Calculations on YCu2O4 in C2/c with r2SCAN shifted to the HSE06 gap yield a theoretical E_onset − E_g of 0.05 eV, a photon energy at which the direct absorption coefficient reaches 10 μm⁻¹ of 1.92 eV, an α_dir(589 nm) of 16 per μm and an ideal PCE at 0.5 μm absorber thickness (direct transitions only) of 21.1 %.

Calculations on V2O4(SO4) in Pnma with r2SCAN+rVV10 yield an effective mass of electrons along the crystallographic a axis of 0.60 mₑ, an electron effective mass along the c axis of 7.2 mₑ and an electron effective mass m_e* along the b direction of 7.4 mₑ.

With r2SCAN with HSE06 band edges, we obtain for the point defect Y_Zn in ZnO (optimal growth conditions for forming the defect) (remark: further charges may be stable) a defect formation energy at the valence band maximum (q = +1) of -1.47 eV and a defect formation energy at the valence band maximum (q = 0) of 1.02 eV.

With DFT (r2SCAN), we obtain for CaMgNi4 in F-43m an average Ca vibrational frequency ω_av of 216 cm^-1, an average Mg vibrational frequency ω_av of 218 cm^-1 and an average Ni vibrational frequency ω_av of 173 cm^-1.

With DFT (r2SCAN), we obtain for Be2C3 in Pnnm a density ρ of 2.192 g/cm3, a mean nearest-neighbor separation of 1.511 Å, an a-axis lattice constant of 4.754 Å, a b-axis length of 5.477 Å, a lattice constant c of 3.146 Å and an average distance from the Be site to its 5 nearest neighbors of 1.962 Å.

Calculations on Au4In2Ga in Cmcm with DFT (r2SCAN) yield an average QTAIM charge of Au of -0.53 e, an average QTAIM charge of In of 0.75 e and an average QTAIM charge of Ga of 0.61 e.

With r2SCAN+SOC, we obtain for the point defect In_Sb× (4-fold site) in Ca2Pd4InSb3 in P-4m2 (30 atoms per supercell) a DOS within ~0.4 eV of E_F of 0.462 states/eV per atom.

With r2SCAN+rVV10, we obtain for K2SO4(010) (Pnma) on a CrSBr(001) (Pmmn) substrate a work per unit area to separate the interface into two free surfaces of 0.21 J m⁻², a minimum interfacial distance of 3.20 Å and a dipole-induced potential shift at the interface of 0.07 eV.